crystal  space group  system  method  remark  result
ScHf3Si4  Pm  -  r2SCAN  -  400–700 nm absorption cross section per volume of a sphere in water in the small-particle limit 14 μm²/μm³; 700–1350 nm absorption cross section per volume of a sphere in water in the small-particle limit 5.2 μm²/μm³
F-43m AlAs(110) on P-4m2 InGaP2(100) [zincblende (110)], fit 2  -  -  r2SCAN+rVV10 with dielectric-dependent hybrid r2SCAN band edges  not checked against measurements  barrier height for holes going from AlAs to InGaP2 -0.28 eV; barrier height for electrons going from InGaP2 to AlAs 0.06 eV
rubidium rhodium oxide Rb8Rh3O8  C2/m, #12  -  r2SCAN+rVV10  -  transport spin polarization -21 %
Mn2O3  Pbcn  -  r2SCAN  -  shear modulus 77 GPa; Young's modulus (Y) 203 GPa
Cu2VO5  C2/c  -  r2SCAN  -  heat of formation -1.4 eV atom⁻¹
Ti3Ir2Pt  P4/mmm  -  r2SCAN  metallic, and in good metals electrons carry most of the heat  Pugh's ductility index (B/G) 2.42; P-wave velocity VP 5.14 km s⁻¹; transverse elastic wave velocity vt 2.65 km s⁻¹; vm 2.97 km s⁻¹; Debye temperature θD 358 K; amorphous limit of the lattice thermal conductivity 0.95 W/mK
Ga2GeSb2Te7  P-3m1, #164  -  rVV10  -  electronic DOS in a window of about ±0.4 eV centered on the Fermi energy 0.395 states/eV per atom; elastic modulus C11 49.27 GPa; elastic modulus C12 40.48 GPa; elastic modulus C13 25.33 GPa; elastic modulus C33 43.59 GPa; elastic modulus C44 3.96 GPa
cubic MgAg(111) on hexagonal TaB2(0001)  -  -  r2SCAN+rVV10  -  interfacial work of separation 2.92 J m-2; shortest distance across the interface 2.67 Å; ΔΦ (MgAg relative to TaB2) -1.00 eV
LaFe2P2  I4/mmm  -  r2SCAN  -  sum of the elastic compliance constants s11 and s12 at 0 K 6.19 1/TPa; 0 K compliance matrix element S13 -3.64 1/TPa; 0 K compliance matrix element S33 13.1 1/TPa
silver magnesium vanadium oxide AgMgVO4  Pnma, #62  silicon substituting for vanadium  HSE06  further charges may be stable  E(0/-) - E_VBM 0.64 eV; E_CBM - E(0/-) 3.18 eV
FH2K2Rb(110)  I4/mmm, #139  11.2 Å film  r2SCAN  -  surface formation energy 0.2 J m-2
PdPt5Cu6 intermetallic  P2/m, #10  -  r2SCAN  -  g(EF) 0.71 per eV per atom
LaZnBi2 intermetallic  P4/nmm, #129  -  r2SCAN+rVV10  -  Fermi-level DOS projected onto La 5d orbitals (per eV per La atom) 0.49; Fermi-level DOS projected onto La 4f orbitals (per eV per La atom) 0.14; Fermi-level DOS projected onto Zn 3d orbitals (per eV per Zn atom) 0.004; Fermi-level DOS projected onto Bi 6s orbitals (per eV per Bi atom) 0.029; Fermi-level DOS projected onto Bi 6p orbitals (per eV per Bi atom) 0.25
Ga3Ge2O14SbSr3  P321, #150  -  r2SCAN  -  formation energy relative to the convex hull 0.0 meV atom⁻¹; cohesive energy of the solid 5.16 eV atom⁻¹; ρ 5.13 g/cm³; formation energy E_f calculated with spin–orbit coupling (SOC) -2.379 eV atom⁻¹
monazite-type CaO4S  -  -  r2SCAN  -  Vzz(Ca) 1.70 ×10²¹ V/m²; EFG asymmetry parameter η at the Ca site 0.49; abs(CQ) for Ca 1.68 MHz; position of the highest-frequency peak in the calcium NQR spectrum 0.351 MHz; Vzz(S) -0.45 ×10²¹ V/m²; EFG asymmetry parameter η at the S site 0.32
nickel fluoride NiF3  C2/m, #12  -  r2SCAN+U+rVV10  -  theoretical bandgap energy 1.2 eV
WFePt2 intermetallic  P4/mmm, #123  -  PET-OMat-S (machine-learned potential)  -  cell volume per atom 15 Å³/atom
LaN2PaTe  I4mm, #107  at 600 K  r2SCAN  -  κ-weighted median phonon group velocity for transport along the least conductive direction 1.8 km s⁻¹; median lifetime of heat-carrying phonons along the direction of lowest thermal conductivity 9.1 ps
low-temperature GeS2  Fdd2, #43  native sulfur interstitial, in the growth that favours it most  r2SCAN+rVV10 with HSE06 band edges  further charges may be stable; From another starting structure this defect rearranged the whole cell, so a lower form exists, its energies are upper limits, and its levels may be wrong  defect formation energy with EF halfway between the VBM and CBM 0.98 eV
BaSrZn2 intermetallic  P4/mmm, #123  -  r2SCAN  -  Fermi-level DOS projected onto Ba 5d orbitals (per eV per Ba atom) 0.81; Fermi-level DOS projected onto Sr 4d orbitals (per eV per Sr atom) 0.83; Fermi-level DOS projected onto Zn 3d orbitals (per eV per Zn atom) 0.005
magnesium zinc selenide Mg3ZnSe4  P-43m, #215  -  r2SCAN  -  heat of formation -1.3 eV atom⁻¹
Al3CuP2Se2  P-4m2, #115  aluminum vacancy, site 2f at 0.5 0.5 0.26  HSE06  -  E(2-/3-) - E_VBM 1.08 eV; E_CBM - E(2-/3-) 0.83 eV
Ni2In3 intermetallic  P-3m1, #164  -  r2SCAN  -  400–700 nm absorption cross section per volume of a sphere in water in the small-particle limit 15 μm²/μm³; 700–1350 nm absorption cross section per volume of a sphere in water in the small-particle limit 6.4 μm²/μm³
AuCdCuGeS3Te  P1, #1  at 2 GPa  HSEsol  -  theoretical Eg (direct) 0.893 eV